First-principles data

[r²SCAN] TcAl3B8 [Fmmm]: unit-cell volume = 403.7 Å³, number of formula units Z = 4
[r²SCAN] CdHg3ZnTe5 [R3m]: volume of the unit cell (hexagonal axes) = 1021 Å³, number of formula units Z = 3
[r²SCAN] Y2GaPb5 [P4/mmm, no. 123]: unit cell volume = 217.7 Å³, number of formula units Z = 1
[PBEsol] Hf5P4 [I4/m, no. 87]: volume of the conventional unit cell = 367.6 Å³, number of atoms in the cell = 18, volume per atom = 20.42 Å³
[PET-MAD-S 1.6 (machine-learned potential)] ordered In0.25Ga0.75P0.25Sb0.75 [P3m1, no. 156]: cell volume V = 225.3 Å³, number of atoms in the cell = 8
[r²SCAN] CsRbCa2TiTa2O10 [P21, no. 4]: cell volume = 481.8 Å³, number of formula units Z = 2
[SCAN+rVV10] Pd9SnPb2 [P-3m1, no. 164]: conventional cell volume = 195.6 Å³, number of atoms in the cell = 12
[r2SCAN+rVV10] VRh [Pm-3m, no. 221]: unit cell volume (2 atoms) = 27.58 Å³, volume per atom = 13.79 Å³
[r2SCAN+U] LiCoCrO4 [C2/c, no. 15]: volume of the unit cell (28 atoms) = 262.4 Å³, volume per atom = 9.370 Å³
[PET-MAD-S 1.6 (machine-learned potential)] PdSe2 [Pa-3, no. 205]: conventional cell volume = 245.7 Å³, number of formula units Z = 4, volume per atom = 20.48 Å³
[r²SCAN] CsClO4 [Pnma]: conventional cell volume (Z = 4) = 464.9 Å³, volume per atom = 19.37 Å³
[PW91] IrNiCu4Ga4 [P4mm, no. 99]: cell volume V (Z = 1) = 134.8 Å³, volume per atom = 13.48 Å³